Calculated properties

| Crystal | Symmetry | Theory | Unit cell volume (hexagonal axes) [Å³] | Number of atoms in the cell |
|---|---|---|---|---|
| VAuO₃ | R3̄, #148 | SCAN | 361.4 | 30 |